First-principles data

rubidium auride oxide (space group Cmcm, orthorhombic)
functional: r2SCAN
unit cell volume: 644.0 Å³
number of atoms in the cell: 20

HfZr4Ag (space group P4/mmm)
functional: PET-OMat-S (machine-learned potential)
unit cell volume (Z = 1): 132.5 Å³

AuIr2Y3 (space group P4/mmm, tetragonal)
functional: PBEsol
unit cell volume (Z = 1): 122.3 Å³

Sr2SnN (space group Cmcm)
functional: r²SCAN+rVV10
unit cell volume: 403.2 Å³
number of atoms in the cell: 16

Rh3P3ICl5 (space group P31m, trigonal)
functional: MACE-MPA-0+D3(BJ) (machine-learned potential)
unit cell volume: 260.6 Å³
number of atoms in the cell: 12

CdBa3N (space group Cmcm, orthorhombic)
functional: r2SCAN
unit cell volume (Z = 4): 704.8 Å³

Bi2Pb7Pd (space group I4/m, tetragonal)
functional: r2SCAN
unit cell volume: 1222 Å³
number of atoms in the cell: 40

cesium thallium trichloride (space group Fm-3m, cubic)
functional: PET-OMAD-S (machine-learned potential)
unit cell volume (40 atoms): 1343 Å³

Ni2CuNaF7 (space group C2/c, monoclinic)
functional: r²SCAN+U+rVV10
unit cell volume: 503.8 Å³
number of formula units Z: 4

SrHg2O3 (space group Immm)
functional: MACE-MPA-0 (machine-learned potential)
unit cell volume (12 atoms): 197.4 Å³

hcp rhenium (space group P6_3/mmc, hexagonal)
functional: PBE
unit cell volume: 29.98 Å³
number of atoms in the cell: 2

Na2Si5B50O18 (space group P1, triclinic)
functional: r²SCAN+rVV10
unit cell volume: 645.0 Å³
number of atoms in the cell: 75
volume per atom: 8.600 Å³

TaO2F (space group P4/mmm)
functional: rSCAN
unit cell volume (Z = 1): 60.51 Å³
volume per atom: 15.13 Å³

AuPt2Ca3 (space group Cmmm, orthorhombic)
functional: PBEsol
unit cell volume: 253.2 Å³
number of formula units Z: 2
volume per atom: 21.10 Å³

Sb3AsNb4O16 (space group P1, triclinic)
functional: N12
unit cell volume: 329.5 Å³
number of atoms in the cell: 24

AlHf2O (space group P6_3/mmc, hexagonal)
functional: PBEsol
unit cell volume (Z = 2): 121.3 Å³
volume per atom: 15.17 Å³